Cu2NiO4 (C2/c, No. 15) | r2SCAN+U | Cv(50 K) 14.7 J/(mol K) | Cv(100 K) 49.0 J/(mol K) | Cv(200 K) 101.5 J/(mol K) | Cv(298 K) 130.9 J/(mol K) | Cv(600 K) 161.0 J/(mol K) | Cv(1000 K) 169.4 J/(mol K)
LaYSe3 (Pnma) | r2SCAN+rVV10 | Cv(50 K) 47.5 J/(mol K) | Cv(100 K) 92.5 J/(mol K) | Cv(200 K) 115.0 J/(mol K) | Cv(298 K) 120.5 J/(mol K) | Cv(600 K) 123.5 J/(mol K) | Cv(1000 K) 124.5 J/(mol K)
YTeF (P4/nmm) | r2SCAN+rVV10 | Cv(50 K) 22.5 J/(mol K) | Cv(100 K) 48.3 J/(mol K) | Cv(200 K) 66.0 J/(mol K) | Cv(298 K) 70.5 J/(mol K) | Cv(600 K) 73.8 J/(mol K) | Cv(1000 K) 74.4 J/(mol K)
InSbSe (Cm, No. 8) | r2SCAN+rVV10 | Cv(50 K) 33.9 J/(mol K) | Cv(100 K) 56.4 J/(mol K) | Cv(200 K) 69.0 J/(mol K) | Cv(298 K) 72.0 J/(mol K) | Cv(600 K) 74.1 J/(mol K) | Cv(1000 K) 74.7 J/(mol K)